Calculations on TlIn₂TiI₆ (P1, no. 1) with r2SCAN+U+rVV10 yield a hull distance of 79 meV/atom, a mass per unit volume of 5.01 g/cm^3 and an E<sub>form</sub> (SOC) of -0.627 eV atom⁻¹.
With r2SCAN+rVV10, we obtain for RbBiHgCl<sub>6</sub> (P-31c) a hull distance of 42 meV/atom, a cohesive energy of 2.67 eV atom⁻¹, a mass per unit volume of 4.01 g/cm^3 and an E<sub>form</sub> (SOC) of -1.283 eV atom⁻¹.
Calculations on MnGa2Se2S2 (P1) with r2SCAN meta-GGA yield a hull distance of 5 meV/atom, a cohesive energy of 3.69 eV atom⁻¹ and a mass per unit volume of 4.20 g/cm^3.
Calculations on Rb3Pm2ErO6 (C2/m) with r2SCAN meta-GGA (remark: 4f levels left out) yield a hull distance of 6 meV/atom and a mass per unit volume of 6.27 g/cm^3.
Calculations on PH4Cl (P4/nmm) with r2SCAN+rVV10 yield a hull distance of 0.0 meV/atom, a cohesive energy of 2.69 eV atom⁻¹ and a mass per unit volume of 1.72 g/cm^3.
With r2SCAN+U, we obtain for Mn3TeO8 (P1) a hull distance of 29 meV/atom, a mass per unit volume of 5.63 g/cm^3 and an E<sub>form</sub> (SOC) of -1.672 eV atom⁻¹.
Calculations on RbHB<sub>2</sub>P<sub>2</sub>O<sub>9</sub> (P2<sub>1</sub>/c) with r2SCAN meta-GGA yield a hull distance of 0.0 meV/atom, a cohesive energy of 5.55 eV atom⁻¹ and a mass per unit volume of 2.88 g/cm^3. Experiment gives RbHB2P2O9 (monoclinic) a density of 2.887 g/cm³ (calculated from X-ray cell).
Calculations on C9H4N2O4Pb (P21/c) with r2SCAN+rVV10 yield a hull distance of 168 meV/atom, a cohesive energy of 5.59 eV atom⁻¹, a mass per unit volume of 3.36 g/cm^3 and an E<sub>form</sub> (SOC) of -0.427 eV atom⁻¹.
Calculations on barium monoferrite (BaFe<sub>2</sub>S<sub>4</sub>) (I4/m) with r2SCAN meta-GGA yield a hull distance of 9 meV/atom, a cohesive energy of 4.48 eV atom⁻¹ and a mass per unit volume of 3.90 g/cm^3.
With r2SCAN meta-GGA, we obtain for GaPOS<sub>3</sub> (P1) a hull distance of 61 meV/atom, a cohesive energy of 3.90 eV atom⁻¹ and a mass per unit volume of 2.79 g/cm^3.
With r2SCAN meta-GGA, we obtain for ordered Mg<sub>0.25</sub>Zn<sub>0.75</sub>S (Pm) a hull distance of 19 meV/atom, a cohesive energy of 3.38 eV atom⁻¹ and a mass per unit volume of 3.56 g/cm^3.
With r2SCAN meta-GGA, we obtain for BaAg2AlF8 (P-1) a hull distance of 70 meV/atom, a cohesive energy of 4.37 eV atom⁻¹ and a mass per unit volume of 5.48 g/cm^3.
Calculations on InSeF (C2/m) with r2SCAN+rVV10 yield a hull distance of 38 meV/atom, a cohesive energy of 3.68 eV atom⁻¹ and a mass per unit volume of 5.58 g/cm^3.
With r2SCAN+rVV10, we obtain for K<sub>3</sub>Ho<sub>3</sub>NpS<sub>8</sub> (R-3m) (remark: 4f levels left out) a hull distance of 11 meV/atom, a mass per unit volume of 4.55 g/cm^3 and a total magnetization excluding 4f moments of 0.00 μB per formula unit.
With r2SCAN+rVV10, we obtain for Y<sub>6</sub>RuBr<sub>10</sub> (P-1) a hull distance of 4 meV/atom, a cohesive energy of 4.59 eV atom⁻¹ and a mass per unit volume of 4.56 g/cm^3.
With r2SCAN+U, we obtain for BaNi(PO<sub>4</sub>)<sub>2</sub> (P-3) a hull distance of 119 meV/atom and a mass per unit volume of 4.35 g/cm^3.